Calculated properties

Task: estimate the DFT-r2SCAN result for HfZrSr2O6 [C2/m, no. 12] (remark: doubtful).
Answer: hole mass (harmonic mean over directions) 2.242 m_e